Within r²SCAN, ScAlGe (Pnma) is found to have a λ at the reflectance dip of 560 nm and a dip reflectivity R_dip of 51 %. Within r²SCAN, Cs2ZrO3 (Cmcm) is found to have a valence-band separation Ev1 − Ev2 of 0.00 eV. Li2TlMnCl6 (P-1) was studied in r2SCAN+U+rVV10, where its energy above the hull (EAH) equals 69 meV per atom, its ρ equals 3.25 g/cc and its spin-orbit-corrected formation energy per atom equals -1.526 eV atom⁻¹. Within r2SCAN+rVV10, Mg3MnSe4 (P-43m) is found to have a highest spin moment in any atom-centred sphere of 4.32 Bohr magnetons. TiRuRhSn (F-43m) was studied in r²SCAN, where its volume magnetization μ0M equals 0.19 T and its P(EF) equals 97 %. KVO2Cl (P21/m) was studied in r2SCAN+U, where its mean atomic volume equals 21 A^3/atom. Within HSE06 with spin–orbit coupling, the AlGaN (68.75% Al)/AlGaN (87.5% Al) heterojunction, pseudomorphic on AlN(0001) is found to have a conduction band offset Ec(Al0.875Ga0.125N) − Ec(Al0.6875Ga0.3125N) of 0.308 eV, a computed bandgap of Al0.6875Ga0.3125N of 4.797 eV and a computed bandgap of Al0.875Ga0.125N of 5.327 eV. Within r²SCAN, YbIr3B2 (P6/mmm) is found to have an E_f of -0.7 eV atom⁻¹.